## NaGeO₂(OH) [P2₁]
r2SCAN+rVV10 results
unit cell volume (12 atoms): 137.9 Å³

## Hf₃SnO₈ [I2₁2₁2₁]
r²SCAN results
unit-cell volume: 663.5 Å³
number of formula units Z: 4
volume per atom: 13.82 Å³

## Cd2OSe [Pnma]
SOGGA results
unit cell volume: 315.1 Å³
number of atoms in the cell: 16

## Ac₂NiTiO₆ [R3̄]
r²SCAN results
unit cell volume (hexagonal axes): 377.1 Å³
number of atoms in the cell: 30

## C40 CrSi₂
r²SCAN results
unit cell volume: 104.2 Å³
number of atoms in the cell: 9

## Hf2S3Te [P3m1]
r2SCAN+rVV10 results
cell volume V: 148.0 Å³
number of atoms in the cell: 6

## ScAlN₂ [R3m]
r2SCAN+rVV10 results
unit cell volume (hexagonal axes): 148.8 Å³
number of atoms in the cell: 12

## CdTiO₃ [P2₁/c]
r²SCAN results
conventional cell volume (Z = 4): 238.4 Å³
volume per atom: 11.92 Å³

## MnTaO4 [I41md]
r²SCAN results
unit cell volume (Z = 4): 267.4 Å³

## hexagonal VB₂
MS2 results
cell volume V: 23.19 Å³
number of atoms in the cell: 3

## InGa₂As₂Sb [P3m1]
PET-OMAD-S (machine-learned potential) results
cell volume: 158.6 Å³
number of atoms in the cell: 6

## TiPdGe [F-43m]
GGA-PBEsol results
volume of the unit cell: 203.8 Å³
number of formula units Z: 4